With r2SCAN+U+rVV10, we obtain for CdMnInCl5 (C2/c, monoclinic) a unit-cell volume (Z = 4) of 877.8 Å³.
With DFT (r2SCAN), we obtain for Nb4VB6 (Cmmm) a unit-cell volume of 230.1 Å³ and a number of formula units Z of 2.
With PET-OMAD-S+D3(BJ) (machine-learned potential), we obtain for H2CdO2 (P-3m1) a unit cell volume of 47.15 Å³ and a number of formula units Z of 1.
Calculations on V6GeSi (Pm-3) with DFT (r2SCAN) yield a volume of the unit cell of 104.2 Å³ and a number of atoms in the cell of 8.
Calculations on TaNbP2 (Imm2, orthorhombic) with DFT (PBE) yield a unit cell volume (8 atoms) of 127.6 Å³ and a volume per atom of 15.95 Å³.
Calculations on LaYAl2O6 (R32, rhombohedral) with DFT (PBE) yield a volume of the conventional unit cell (hexagonal axes, 30 atoms) of 325.2 Å³.
With PET-OMat-S (machine-learned potential), we obtain for La2Ni2Ga (Cmmm, orthorhombic) a cell volume (10 atoms) of 216.8 Å³ and a volume per atom of 21.68 Å³.
Calculations on NbV3O10 (P1, triclinic) with SevenNet-0+D3(BJ) (machine-learned potential) yield a unit cell volume (Z = 1) of 152.7 Å³.
Calculations on TaVPt2Al2 (P-4m2, tetragonal) with vdW-DF-C09 yield a cell volume V (6 atoms) of 105.2 Å³.
With MS2, we obtain for Hg2SeTe (Amm2, orthorhombic) a conventional cell volume of 213.7 Å³ and a number of atoms in the cell of 8.
Calculations on Hf2ZrS2Se2Te2 (C2) with r2SCAN+D3(BJ) yield a cell volume (18 atoms) of 486.3 Å³.
Calculations on Rb2P2MnS6 (P2_1/c, monoclinic) with MACE-MPA-0 (machine-learned potential) yield a unit cell volume (22 atoms) of 603.2 Å³.